DFT results

## Ca2SSe (space group P4/mmm), -1.5% biaxial strain in the (001) plane
r2SCAN0 results
computed smallest direct gap: 4.145 eV

## cubic MgZrIrCu (space group F-43m, no. 216)
PET-OMat-S (machine-learned potential) results
longitudinal speed of sound in a polycrystal: 4.472 km/s
transverse speed of sound in a polycrystal: 2.085 km/s
elastic Debye temperature: 274.4 K

## tetragonal Rh2PtIn (space group I-4m2, no. 119)
r²SCAN results
site moments (Pt): 0.18 μB

## hexagonal La3CuGeS7 (space group P63, no. 173), lanthanum on the copper site (La(Cu))
DD-RSH-CAM results
remark: further charges may be stable
transition level above valence band (+2/0): 2.67 eV
transition level below conduction band (+2/0): 0.38 eV

## orthorhombic BaAg2CrS4 (space group I222, no. 23)
r²SCAN results
field gradient Vzz (Ag): -13.5 ×10²¹ V/m²
field gradient's asymmetry (Ag): 0.40
field gradient Vzz (Ba): -4.06 ×10²¹ V/m²
field gradient's asymmetry (Ba): 0.62
quadrupole coupling size (Ba): 23.1 MHz
highest NQR line (Ba): 12.3 MHz

## Ru4PtAl5 (space group P4/mmm)
LDA results
density of states within about 0.2 eV of the Fermi level: 0.598 states/eV per atom

## La3ZnAlS7 (space group P63)
a calculation of effective masses (r2SCAN on HSE06's structure, without spin-orbit coupling) results
density-of-states mass of the electrons: 2.67 mₑ
density-of-states mass of the holes: 1.84 mₑ
mean hole mass: 1.34 mₑ
electrons' least distance to the next band, among the states near their edge: 0.11 eV
electron mass in the lightest direction: 0.92 mₑ
electron mass in the heaviest direction: 3.03 mₑ

## monoclinic HgCdTe2 (space group Cm, no. 8), hole carriers
r2SCAN+SOC results
remark: The undoped crystal's own electrons and holes change the coefficient by 10 μV/K or more up to 10¹⁸ per cm³ at 300 K, up to 10¹⁹ at 600 K and up to 10¹⁹ at 900 K, and the second set's often at heavier doping and lower temperature too. Those values, of which some even have their sign reversed, hang on the gap, and on giving electrons and holes the same relaxation time. r2SCAN usually makes a gap too narrow. HSE06 gives these bands a gap of 0.46 eV
highest power factor over relaxation time (300 K): 4.8 ×10¹⁰ W/(m K² s)
highest power factor over relaxation time (600 K): 14 ×10¹⁰ W/(m K² s)
highest power factor over relaxation time (900 K): 26 ×10¹⁰ W/(m K² s)

## orthorhombic Ba3Sr3Zn2CdGa3 (space group Imm2, no. 44)
PET-OMAD-S (machine-learned potential) results
formation energy: -0.26 eV per atom

## rhombohedral ScHfPSe (space group R3m, no. 160)
r²SCAN results
formation energy: -1.56 eV per atom

## orthorhombic Ni3Cu2Ga8 (space group Cmmm, no. 65)
r²SCAN results
states at the Fermi level per eV per atom of its element (Ni 3d): 0.49
states at the Fermi level per eV per atom of its element (Cu 3d): 0.089
states at the Fermi level per eV per atom of its element (Ga 4s): 0.064
states at the Fermi level per eV per atom of its element (Ga 4p): 0.27

## orthorhombic Pd2Pt6In (space group Imm2, no. 44)
r²SCAN results
lattice constant a: 3.933 Å
lattice constant b: 8.432 Å
lattice constant c: 8.443 Å
density: 17.77 g/cm³
mean distance to the nearest neighbour: 2.785 Å

## monoclinic In2GaAlP3As (space group Cm, no. 8)
PBE0 results
computed smallest direct gap: 2.457 eV

## CoPuO4 (space group Cmmm)
r2SCAN+U results
mean Bader basin volume (Co): 9.3 Å³
mean Bader basin volume (Pu): 14.0 Å³
mean Bader basin volume (O): 12.4 Å³

## WIr3/InAlP2(001) contact
r2SCAN with HSE06 band edges results
remark: this method failed its lab check
electron barrier: 1.15 eV
hole barrier: 1.08 eV

## monoclinic ScPdAs (space group P21/m, no. 11)
HSE results
computed band gap: 0.00 eV

## orthorhombic Rb2MgZnBi2 (space group Ibam, no. 72)
r2SCAN+rVV10 results
nearest neighbours (Zn–Bi): 2.88 Å
nearest neighbours (Mg–Bi): 2.98 Å
nearest neighbours (Rb–Bi): 3.59 Å

## Ga0.7Hf0.3O1.65 on Si3Ge
r²SCAN results
remark: a learned potential made the glass; this method failed its lab check
insulator density: 6.268 g/cm³
insulator's optical permittivity: 3.545

## hexagonal W3MoSe8 (space group P-6m2, no. 187)
GW (G0W0 from r2SCAN) results
computed band gap: 1.40 eV

## hexagonal Ti6Cr6Ge3SiSb2 (space group P-6, no. 174), double counting: fixed, bands: pbesol, kelvin: 600
PBEsol+DMFT at 600 K with a fixed double counting results
magnetic ions' share of the states at the poorer edge of the gap by DMFT, taken as 0 if there is no gap or a wide band sets it: 0.00 %

## Rh2S3 (space group Pbcn)
GW (G0W0 from r2SCAN) results
quasiparticle weight at valence top: 0.75
quasiparticle weight at conduction bottom: 0.73

## tetragonal Zn3BeTe4 (space group I-42m, no. 121), substitutional lithium impurity at the beryllium site (Li(Be)), in the growth that favours it most
r2SCAN+rVV10 with HSE06 band edges results
formation energy with Fermi level in mid gap: -0.29 eV

## hexagonal Sc2Ni4P3 (space group P-62m, no. 189)
r²SCAN results
shear modulus: 89.2 GPa
Young's modulus: 228 GPa
Poisson ratio: 0.28
density: 5.95 g/cm³
hydrostatic bulk modulus: 172 GPa
universal anisotropy index: 0.01

## trigonal YSiTe3 (space group P-31m, no. 162)
HSE results
computed layer band gap: 1.65 eV